First-principles data

r²SCAN+rVV10 gives Ca2MgBiSb [Cmc21, orthorhombic] a bulk modulus of 36 GPa. r²SCAN gives Ni6ZnAl8 [R-3] a bulk modulus of 144 GPa.